According to r2SCAN, Zr3PtCu2Zn3 in #189 (remark: doubtful: it relaxed to a cell whose proportions differ from the given one's by over 8%) has a unit cell volume of 149.4 Å³, a number of formula units Z of 1 and a volume per atom of 16.60 Å³.
At the r2SCAN+rVV10 level, Tl2USbTe4 in #10 shows a unit cell volume (Z = 1) of 279.2 Å³.
According to r2SCAN, CsAuC2 in #131 has a unit cell volume of 238.5 Å³ and a number of atoms in the cell of 8.
At the r2SCAN+D3(BJ) level, SnTe2 (tin ditelluride) in #14 shows a unit cell volume (12 atoms) of 446.0 Å³.
At the PBEsol level, Ag4TiTe2S2 in #5 shows a unit cell volume (18 atoms) of 436.5 Å³.
At the PBEsol level, CrAu8 in #139 shows a unit cell volume of 301.8 Å³, a number of atoms in the cell of 18 and a volume per atom of 16.76 Å³.
According to PBE, YAl2InN4 in Cmmm has a unit cell volume (Z = 2) of 185.4 Å³ and a volume per atom of 11.59 Å³.
At the SevenNet-l3i5 (machine-learned potential) level, K2Na2PbO4 in C2/m shows a unit cell volume of 319.8 Å³ and a number of atoms in the cell of 18.
At the PBEsol level, beta-trisilicon tetranitride shows a unit cell volume (14 atoms) of 146.7 Å³.
According to PBE, InNbO2S2 in #65 has a unit cell volume (Z = 2) of 203.1 Å³ and a volume per atom of 16.92 Å³.
At the PBEsol level, Ti2SiGe in #12 shows a unit cell volume of 119.3 Å³, a number of atoms in the cell of 8 and a volume per atom of 14.91 Å³.
According to r2SCAN, MgLa2Zn in P4/mmm has a unit cell volume of 115.4 Å³ and a number of formula units Z of 1.